First-principles data

At the r2SCAN level, monoclinic InCrS2 in Cm shows a largest spin moment within a sphere of 2.72 μB.
At the GAM level, a free-standing 2D crystal of trigonal InSiTe3 in P-31m (3L) shows a surface ionization energy of 5.02 eV.
According to r2SCAN+rVV10, CuGaO2(01-12)/PbSe(100) has a work of separation of 0.70 J/m², a shortest distance across of 2.69 Å and an interface dipole of 0.57 eV.
According to r2SCAN, orthorhombic Pd8InBi2 in Immm has a unscreened plasma energy of free electrons of 4.46 eV, a least unscreened plasma energy over polarisations of 3.56 eV, a plasmonic quality −ε1/ε2 at 633 nm of 0.45, a sunlight absorbed by an opaque piece of 35 %, a daylight through a 10 nm film of 26 % and a width of hyperbolic range of 0.00 eV.